compound  symmetry  theory  E_form [eV atom⁻¹]
rhombohedral Cs2Cu3ZrF12  R-3m, No. 166  HSE06 hybrid DFT  -2.72
orthorhombic Li4La3Ge4  Immm, No. 71  DFT (PBE)  -0.68
NiO2  R-3m  r2SCAN+rVV10  -0.93
orthorhombic BeMnAl2O6  Pmn21, No. 31  r2SCAN+U  -2.85
tetragonal RhPtCu2Zn4  I4/mmm, No. 139  r2SCAN meta-GGA  -0.34
Sr2YbTl2H2  I4/mmm  r2SCAN meta-GGA  -0.59
tetragonal Ba2NbO2F4  I4/mmm, No. 139  DFT (PBEsol)  -3.39
Y2GeI2  P-3m1  r2SCAN+rVV10  -1.45